Compound & Symmetry & Case & Functional & Remark & Result \\
\hline
monoclinic CdC$_4$N$_2$H$_4$Cl$_2$ & C2/m, No. 12 & electron carriers & HSE06 + spin-orbit coupling & - & maximum PF/τ at 300 K 5.1 ×10¹⁰ W/(m K² s); maximum PF/τ at 600 K 10 ×10¹⁰ W/(m K² s); maximum PF/τ at 900 K 12 ×10¹⁰ W/(m K² s) \\
rhombohedral ZnPtF$_6$ & R-3, No. 148 & hole transport & r2SCAN + spin-orbit coupling & The holes are so heavy that they may hop rather than move in bands, which the calculation assumes & maximum PF/τ at 300 K 9.7 ×10¹⁰ W/(m K² s); maximum PF/τ at 600 K 6.3 ×10¹⁰ W/(m K² s); maximum PF/τ at 900 K 4.6 ×10¹⁰ W/(m K² s) \\
orthorhombic Ca$_2$NbO$_3$N & Cmc2$_1$, No. 36 & electron carriers & r2SCAN + spin-orbit coupling & - & maximum PF/τ at 300 K 11 ×10¹⁰ W/(m K² s); maximum PF/τ at 600 K 25 ×10¹⁰ W/(m K² s); maximum PF/τ at 900 K 33 ×10¹⁰ W/(m K² s) \\
triclinic BaTi$_6$O$_{13}$ & P-1, No. 2 & electron carriers & r2SCAN + spin-orbit coupling & The electrons are so heavy that they may hop rather than move in bands, which the calculation assumes & maximum PF/τ at 300 K 7.9 ×10¹⁰ W/(m K² s) \\
orthorhombic CaLaCuSe$_2$S & Cmcm, No. 63 & hole transport & r2SCAN + spin-orbit coupling & - & maximum PF/τ at 300 K 10 ×10¹⁰ W/(m K² s); maximum PF/τ at 600 K 27 ×10¹⁰ W/(m K² s); maximum PF/τ at 900 K 38 ×10¹⁰ W/(m K² s) \\
orthorhombic SrLaAgSeS$_2$ & Cmcm, No. 63 & electron carriers & HSE06 + spin-orbit coupling & - & maximum PF/τ at 300 K 5.0 ×10¹⁰ W/(m K² s); maximum PF/τ at 600 K 14 ×10¹⁰ W/(m K² s); maximum PF/τ at 900 K 24 ×10¹⁰ W/(m K² s) \\
HPC-Bi$_2$O$_3$ & - & electron carriers & HSE06 + spin-orbit coupling & - & maximum PF/τ at 300 K with a Seebeck coefficient of at least 100 μV/K in magnitude 6.1 ×10¹⁰ W/(m K² s) \\
monoclinic CuAlSeS & Cc, No. 9 & electron carriers & HSE06 + spin-orbit coupling & - & maximum PF/τ at 300 K with a Seebeck coefficient of at least 100 μV/K in magnitude 1.8 ×10¹⁰ W/(m K² s); maximum PF/τ at 600 K with a Seebeck coefficient of at least 100 μV/K in magnitude 20 ×10¹⁰ W/(m K² s) \\